[r²SCAN with HSE06 band edges] TiGe2O6 (space group C2/c), Ti self-interstitial (remark: further charges may be stable): emission width at 300 K (electron capture at charge +4) = 0.60 eV
[GGA-PBEsol] BaAuPb3 (space group I4mm): bulk modulus = 47 GPa
[r²SCAN] TaZrK2O6 (space group Fm-3m): density of states within about 0.2 eV of the Fermi level = 0.519 states/eV per atom, shear modulus (Hill average) = 97.89 GPa, Young's modulus (Hill average) = 246.5 GPa, elastic constant C11 = 370.6 GPa, elastic constant C12 = 70.37 GPa, elastic constant C44 = 73.04 GPa
[GGA-PBEsol] Ru4VTa2Sc (space group P4/mmm): net magnetic moment = 0.12 μB per atom